DFT results

Within r2SCAN with HSE06 band edges, V_Zn in MgZn₂(AsO₄)₂ [P2₁/c] (remark: further charges may be stable) is found to have a zero phonon line (electron capture at charge -1) of 2.57 eV, a relaxation energy (electron capture at charge -1) of 1.34 eV, a mean phonon energy (electron capture at charge -1) of 65 meV, a lower bound on the Huang Rhys factor (electron capture at charge -1) of 20.4, a classical barrier to nonradiative capture (electron capture at charge -1) of 0.28 eV and an emission peak if radiative (electron capture at charge -1) of 1.23 eV. Si on Ga's site in Sr3Ga2P4 [C2/c] was studied in r2SCAN with HSE06 band edges, where its zero phonon line (hole capture at charge 0) equals 1.55 eV, its relaxation energy (hole capture at charge 0) equals 0.22 eV, its mean phonon energy (hole capture at charge 0) equals 26 meV, its lower bound on the Huang Rhys factor (hole capture at charge 0) equals 8.5, its classical barrier to nonradiative capture (hole capture at charge 0) equals 2.01 eV and its emission peak if radiative (hole capture at charge 0) equals 1.33 eV. Within r2SCAN with HSE06 band edges, Yᵢ in Y₂MoO₃(SeO₃)₃ [P1̄] is found to have a zero phonon line (hole capture at charge +2) of 2.13 eV and a relaxation energy (hole capture at charge +2) of 1.99 eV. V_H in C₁₀H₈Cl₄O₆Pb [C2/c] (site 8f at 0.23 0.42 0.75) was studied in r2SCAN+rVV10 with HSE06 band edges, where its zero phonon line (hole capture at charge 0) equals 2.58 eV and its relaxation energy (hole capture at charge 0) equals 1.70 eV.